Computed values

Q: What does DFT-PBE give for Ba$_{2}$OI$_{2}$ (No. 72)?
A: The cell volume (Z = 4) is 748.5 Å³.

Q: What does DFT (LDA) give for the La-Cu-Ga compound LaCuGa$_{3}$ (No. 107)?
A: The cell volume (Z = 2) is 182.1 Å³.

Task: estimate the PET-OMat-S (machine-learned potential) result for NbWSi4 (Amm2).
Answer: cell volume (Z = 2) 173.5 Å³ and volume per atom 14.46 Å³

Q: What does DFT (r2SCAN) give for FeRh$_{2}$Ge (iron rhodium germanide) (No. 225)?
A: The cell volume (16 atoms) is 216.0 Å³.

Q: What does r2SCAN+rVV10 give for GdHCl$_{2}$ (No. 11)?
A: The cell volume is 165.5 Å³ and the number of formula units Z is 2.

Q: What does MACE-MPA-0 (machine-learned potential) give for Sc$_{2}$PBi (No. 194)?
A: The cell volume is 179.4 Å³ and the number of atoms in the cell is 8.

Task: estimate the MACE-MPA-0 (machine-learned potential) result for Hf4C3N (Pm-3m).
Answer: cell volume 97.83 Å³ and number of formula units Z 1

Q: What does hybrid DFT (HSE06) give for In$_{3}$GaAs$_{3}$Sb (No. 160)?
A: The cell volume (hexagonal axes, 24 atoms) is 686.5 Å³.

Task: estimate the DFT (r2SCAN) result for Rh4Pt (I4/m).
Answer: cell volume 140.3 Å³ and number of formula units Z 2

Task: estimate the DFT-PBE result for zinc-blende GaP.
Answer: cell volume (Z = 4) 166.5 Å³ and volume per atom 20.81 Å³

Task: estimate the PET-OMAD-S (machine-learned potential) result for Ag$_{2}$Si$_{4}$Bi$_{5}$As (No. 1).
Answer: cell volume 338.4 Å³, number of formula units Z 1 and volume per atom 28.20 Å³

Q: What does DFT (r2SCAN) give for the Fe-In-Pb compound Fe$_{6}$In$_{5}$Pb (No. 71)?
A: The cell volume (Z = 2) is 451.2 Å³.

Task: estimate the DFT (r2SCAN) result for Li2ZnGeSe4 (I-42m).
Answer: cell volume 368.1 Å³ and number of formula units Z 2

Task: estimate the GFN1-xTB (tight binding) result for Ti$_{5}$C$_{2}$N$_{3}$ (No. 139).
Answer: cell volume 189.2 Å³, number of atoms in the cell 20 and volume per atom 9.462 Å³

Q: What does DFT-PBE give for WO2 (P21/c)?
A: The cell volume (12 atoms) is 122.3 Å³.

Task: estimate the HSE06+D3(BJ) result for C$_{14}$H$_{16}$N$_{2}$O$_{6}$ (No. 2).
Answer: cell volume (38 atoms) 336.6 Å³ and volume per atom 8.858 Å³

Q: What does DFT (r2SCAN) give for the Mn-Au compound MnAu (No. 221) (remark: not the ground state)?
A: The cell volume is 33.12 Å³ and the number of formula units Z is 1.

Q: What does DFT (LDA) give for Ti$_{2}$GaGe (titanium gallium germanide) (No. 123)?
A: The cell volume (4 atoms) is 58.60 Å³.

Task: estimate the r2SCAN+rVV10 result for Na3PO4 (C2).
Answer: cell volume (16 atoms) 204.6 Å³ and volume per atom 12.79 Å³

Q: What does r2SCAN+rVV10 give for CrPSe$_{3}$ (No. 148)?
A: The cell volume (hexagonal axes, 30 atoms) is 654.6 Å³ and the volume per atom is 21.82 Å³.

Task: estimate the DFT (r2SCAN) result for the Cu-Ag-Au compound Cu$_{10}$AgAu (No. 12).
Answer: cell volume 299.5 Å³ and number of formula units Z 2

Q: What does DFT-PBEsol give for Cd$_{3}$SnTe$_{4}$ (cadmium tin telluride) (No. 121)?
A: The cell volume is 588.0 Å³ and the number of atoms in the cell is 16.

Q: What does r2SCAN+rVV10 give for the In-Sn-Bi compound InSn$_{2}$Bi (No. 122)?
A: The cell volume (16 atoms) is 589.6 Å³.

Task: estimate the DFT-PBEsol result for the W-Zn-Al compound WZnAl$_{2}$ (No. 25).
Answer: cell volume (Z = 1) 59.65 Å³